Computed values

Zr4SnPN2 (P-6m2) by r²SCAN -> conventional cell volume 130.4 Å³, number of formula units Z 1